r²SCAN gives MoMnGe (space group I4/mmm) a conventional cell volume (Z = 4) of 175.8 Å³.

LAK predicts that GeO₃Sn (space group Amm2) has a conventional cell volume of 135.6 Å³ and a number of atoms in the cell of 10.

MACE-MPA-0 (machine-learned potential) gives hcp Rb (space group P63/mmc) a conventional cell volume (2 atoms) of 189.6 Å³.

r²SCAN predicts that intermetallic Cu₃Sn (space group R3̄m) has a conventional cell volume (hexagonal axes) of 521.6 Å³ and a number of formula units Z of 9.

r²SCAN predicts that V₁₂Co₂GaSi (vanadium cobalt gallium silicide) (space group Fm3̄) has a conventional cell volume (Z = 4) of 812.2 Å³ and a volume per atom of 12.69 Å³.

GFN1-xTB (tight binding) gives HfGeSi4N8 (space group Pm) a conventional cell volume (14 atoms) of 168.7 Å³ and a volume per atom of 12.05 Å³.

r2SCAN+rVV10 gives Hf₃Te₄ (hafnium telluride) (space group C2/m) a conventional cell volume of 368.1 Å³, a number of atoms in the cell of 14 and a volume per atom of 26.29 Å³.

r²SCAN gives MgZnSe₂ (magnesium zinc selenide) (space group R3m) a conventional cell volume (hexagonal axes) of 293.2 Å³, a number of formula units Z of 3 and a volume per atom of 24.43 Å³.

HSE predicts that L21 MnRh₂Sb has a conventional cell volume of 248.7 Å³ and a number of formula units Z of 4.

GGA-PBEsol predicts that CdSc₂SnO₆ (cadmium scandium tin oxide) (space group R3) has a conventional cell volume (hexagonal axes) of 368.6 Å³ and a number of atoms in the cell of 30.

GGA-PBEsol predicts that Y₂Ge₅ (yttrium germanide) (space group Pmmn) has a conventional cell volume (Z = 2) of 283.8 Å³ and a volume per atom of 20.27 Å³.

r2SCAN+rVV10 gives Na₄HgI₄ (sodium mercury iodide) (space group I4/m) a conventional cell volume (18 atoms) of 646.9 Å³.

GGA-PBEsol gives intermetallic PdAl₂ (space group Fm3̄m) a conventional cell volume of 204.3 Å³ and a number of formula units Z of 4.

rVV10 predicts that Pt₂S₃Se₃Ti (space group Cm) has a conventional cell volume (18 atoms) of 381.9 Å³.

GGA-PBEsol predicts that Sr₇In₃O₂ (strontium indium oxide) (space group Cmmm) has a conventional cell volume (24 atoms) of 662.9 Å³.

r2SCAN+rVV10 gives Ag₂GeMgS₄ (space group P4̄2m) a conventional cell volume of 176.5 Å³ and a number of formula units Z of 1.